Ba2Hf7O16 (space group No. 148), temperature: 300, mass of: Ba, mass: 87.6; Boltzmann equation in the hybrid HSE06, with Ba's mass set to 87.6; coherence fraction κC/κL at room temperature (HSE06 phonon BTE, one element's mass changed): 14.88 %; Γ_4ph/Γ_total of heat-carrying modes (300 K, BTE, HSE06, modified mass for one element): 7.1 %; phonon mean free path at 50% cumulative lattice thermal conductivity at room temperature (BTE, HSE06, one element's mass changed): 27.1 nm; κL along a at room temperature (HSE06 BTE, one element's mass changed): 3.91 W/(m·K); b-axis lattice thermal conductivity κ_lat at room temperature with mass substitution on one element (HSE06, phonon BTE): 3.91 W/(m·K); lattice thermal conductivity along the c axis at room temperature (BTE, HSE06) with the atomic mass of one element altered: 5.53 W/(m·K)